Computed values

compound, symmetry, theory, volume of the unit cell (44 atoms) [Å³], volume per atom [Å³]
cubic Tm3Ni6Si2, Im-3m, r2SCAN, 641.5, 14.58